Computed values

Within HSE, Tl₂MgF₄ [I4/mmm] is found to have a valence band complexity factor Nv*K* from HSE06 of 9.8, a mh* in the lightest direction (HSE06) of 0.93 m₀, a maximum effective mass of holes over all directions with the HSE06 hybrid functional of 27.59 m₀, a HSE06 minimum direct VB1–VB2 splitting near the VBM of 0.04 eV, an assured hole Fermi surface complexity factor (HSE06) of 9.8 and an assured hole density-of-states effective mass (HSE06) of 6.29 m₀.